Computed values

HSE predicts that cubic potassium magnesium chloride has a calculated minimum vertical gap between the valence and conduction bands of 6.39 eV.